DFT results

In3PAsSb (space group P3m1, #156) | PBEsol | volume of the conventional unit cell 175.4 Å³ | number of formula units Z 1
SrLaZrTaO4N2 (space group P2_1, #4) | r²SCAN | volume of the conventional unit cell (Z = 2) 272.2 Å³
V2Au (space group C2/m, #12) | HSE06 | volume of the conventional unit cell (Z = 4) 174.1 Å³ | volume per atom 14.51 Å³
Cd2Zn2Te3S (space group Cm, #8) | Stillinger-Weber (force field) | volume of the conventional unit cell 914.5 Å³ | number of formula units Z 4
La3Pb7 (space group Cmmm, #65) | PBEsol | volume of the conventional unit cell (Z = 2) 590.3 Å³
ErCuGe (space group P6_3mc, #186) | PBE | volume of the conventional unit cell 111.5 Å³ | number of atoms in the cell 6
HfNb4N5 (space group I4/m) | r²SCAN | volume of the conventional unit cell (Z = 2) 219.9 Å³
BaPbTi2O6 (space group P63mc) | r2SCANh | volume of the conventional unit cell (Z = 4) 521.6 Å³ | volume per atom 13.04 Å³
Ta2NbAl5 (space group I4/mmm, #139) | TM | volume of the conventional unit cell 256.7 Å³ | number of formula units Z 2 | volume per atom 16.04 Å³
K3PdF5 (space group P4/mbm, #127) | r2SCAN+rVV10 | volume of the conventional unit cell (Z = 2) 299.7 Å³
orthorhombic barium dibromide | vdW-DF-cx | volume of the conventional unit cell (12 atoms) 395.5 Å³
SrAg9Zn3 (space group C2/m, #12) | r²SCAN | volume of the conventional unit cell 473.5 Å³ | number of atoms in the cell 26 | volume per atom 18.21 Å³
ordered In0.5Al0.25Ga0.25As0.5Sb0.5 (space group Pm, #6) | GAM | volume of the conventional unit cell 248.3 Å³ | number of atoms in the cell 8
Ti2ReCo (space group Fm-3m, #225) | r²SCAN | volume of the conventional unit cell 225.8 Å³ | number of atoms in the cell 16
rock-salt vanadium(IV) carbide | PBEsol | volume of the conventional unit cell 69.72 Å³ | number of formula units Z 4
Cs2PtF2Br2 (space group Pmm2, #25) | r²SCAN | volume of the conventional unit cell (Z = 1) 222.6 Å³
HfPdCuGa2 (space group I-4m2) | r2SCAN+SOC | volume of the conventional unit cell (10 atoms) 159.1 Å³
1T-molybdenum(IV) sulfide | r2SCAN+D4 | volume of the conventional unit cell (Z = 1) 53.91 Å³
CaMg7Ni16O32 (space group I-42m, #121) | r2SCAN+U | volume of the conventional unit cell 1135 Å³ | number of atoms in the cell 112
copper tantalum selenide (space group I-42m, #121) | PBEsol | volume of the conventional unit cell (16 atoms) 341.4 Å³
NiRhAl4 (space group P4/mmm, #123) | rSCAN | volume of the conventional unit cell (6 atoms) 94.14 Å³ | volume per atom 15.69 Å³
As2S2Te (space group I4_1md, #109) | LDA (remark: doubtful: it relaxed to a cell whose proportions differ from the given one's by over 8%) | volume of the conventional unit cell (20 atoms) 467.3 Å³
Fr2TlScCl6 (space group P21) | HSEsol | volume of the conventional unit cell (20 atoms) 693.8 Å³ | volume per atom 34.69 Å³
Rb2OsBr4F2 (space group C2/m, #12) | r2SCAN+rVV10 | volume of the conventional unit cell (18 atoms) 499.9 Å³
DyPtSn (space group P-62m, #189) | r²SCAN | volume of the conventional unit cell 193.7 Å³ | number of formula units Z 3 | volume per atom 21.52 Å³
Cs2SrClI3 (space group Immm, #71) | PET-OMat-S (machine-learned potential) | volume of the conventional unit cell (14 atoms) 732.5 Å³ | volume per atom 52.32 Å³
La4S2TeSeH4 (space group C2/m) | LDA | volume of the conventional unit cell 446.3 Å³ | number of atoms in the cell 24
bismuth copper selenium oxide (space group P4/nmm, #129) | AM05 | volume of the conventional unit cell (8 atoms) 135.5 Å³ | volume per atom 16.94 Å³
YRu2GeP (space group I4mm, #107) | AM05 | volume of the conventional unit cell (10 atoms) 162.3 Å³
Co9S8 (space group Fm-3m) | r²SCAN | volume of the conventional unit cell (68 atoms) 919.4 Å³ | volume per atom 13.52 Å³
ordered GeTe0.8S0.2 (space group R3m, #160) | r2SCAN+D4 | volume of the conventional unit cell (hexagonal axes) 793.5 Å³ | number of atoms in the cell 30
sulvanite-type copper niobium sulfide | MACE-MPA-0+D3(BJ) (machine-learned potential) | volume of the conventional unit cell (8 atoms) 159.4 Å³